| formula | space group | functional | result |
|---|---|---|---|
| Sc₁₆Ge₁₁I | P4̄, No. 81 | r²SCAN | unit cell volume (28 atoms) 572.3 Å³ |
| BaIrPb | P4/nmm, No. 129 | optB86b-vdW | unit cell volume (6 atoms) 172.4 Å³ |
| Pr₅Sn₃ | P6₃/mcm, No. 193 | r²SCAN | unit cell volume 528.3 Å³; number of formula units Z 2 |
| SrBiO₂(NO₃) | Cm, No. 8 | r²SCAN | unit cell volume 479.7 Å³; number of formula units Z 4 |
| CdTlF6 | R-3 | r²SCAN+SOC | unit cell volume (hexagonal axes, 24 atoms) 400.2 Å³; volume per atom 16.68 Å³ |
| Cs₄Pb₂Cl₄IBr₃ | Amm2, No. 38 | r²SCAN | unit cell volume (28 atoms) 1182 Å³; volume per atom 42.23 Å³ |
| Cd₂InSbO₆ | R3, No. 146 | r²SCAN | unit cell volume (hexagonal axes) 375.7 Å³; number of atoms in the cell 30 |
| PbGeTeO6 | P312 | SevenNet-0 (machine-learned potential) | unit cell volume (9 atoms) 128.4 Å³ |